Task: estimate the DFT (r2SCAN) result for PtAu3Sn6 (P3m1).
Answer: unit-cell volume 236.1 Å³, number of atoms in the cell 10 and volume per atom 23.61 Å³

Task: estimate the PET-MAD-S 1.6+D3(BJ) (machine-learned potential) result for NaAg2AlF6 (R-3).
Answer: unit-cell volume (hexagonal axes, Z = 3) 364.4 Å³

Task: estimate the DFT (r2SCAN) result for CuInMo2O8 (C2/c).
Answer: unit-cell volume (48 atoms) 547.7 Å³ and volume per atom 11.41 Å³

Q: What does SevenNet-l3i5 (machine-learned potential) give for cubic TiIr7 (Fm-3m, no. 225)?
A: The unit cell volume (32 atoms) is 461.4 Å³.

Q: What does hybrid DFT (HSE06) give for trigonal BaZnBiH (P3m1, no. 156)?
A: The unit cell volume (4 atoms) is 98.93 Å³ and the volume per atom is 24.73 Å³.

Task: estimate the DFT (PBEsol) result for rhombohedral Mg2Zn2Mo5N9 (R3m, no. 160).
Answer: volume of the conventional unit cell (hexagonal axes) 530.8 Å³, number of atoms in the cell 54 and volume per atom 9.830 Å³

Q: What does SevenNet-l3i5 (machine-learned potential) give for ε-Co (P4132, no. 213)?
A: The unit cell volume is 223.8 Å³ and the number of atoms in the cell is 20.

Task: estimate the DFT (r2SCAN) result for K2NiF4-type La2NiO4 (remark: not the ground state).
Answer: unit cell volume (Z = 2) 188.4 Å³

Q: What does DFT (r2SCAN) give for cubic NaPt2In (Fm-3m, no. 225)?
A: The unit-cell volume (16 atoms) is 271.5 Å³.

Task: estimate the PET-OMat-S+D3(BJ) (machine-learned potential) result for B1 LuN.
Answer: cell volume (8 atoms) 104.7 Å³ and volume per atom 13.09 Å³

Task: estimate the SevenNet-l3i5 (machine-learned potential) result for CoCuAl2 (P4/mmm) (remark: doubtful: it relaxed to a cell whose proportions differ from the given one's by over 8%).
Answer: unit cell volume (Z = 1) 51.20 Å³

Q: What does DFT (r2SCAN) give for tetragonal EuGd2TlN (P4/mmm, no. 123)?
A: The volume of the conventional unit cell (5 atoms) is 120.2 Å³.

Q: What does r2SCAN+rVV10 give for triclinic C28H32O4S2 (P-1, no. 2)?
A: The conventional cell volume is 594.7 Å³, the number of atoms in the cell is 66 and the volume per atom is 9.010 Å³.

Task: estimate the PET-OMat-S (machine-learned potential) result for trigonal Ba2In6Sn (P-3m1, no. 164).
Answer: unit cell volume (Z = 1) 282.9 Å³

Task: estimate the DFT (r2SCAN) result for Ti2Au2Zn (I4/mmm).
Answer: unit cell volume (10 atoms) 162.8 Å³

Q: What does DFT (PBE) give for antifluorite Ir2P?
A: The volume of the conventional unit cell (12 atoms) is 174.2 Å³.